Simulation summary

1. MoW (Fd-3m): r²SCAN orientation-averaged linear CTE (1000 K) 4.9 ×10⁻⁶ K⁻¹, orientation-averaged linear CTE (1300 K) 4.9 ×10⁻⁶ K⁻¹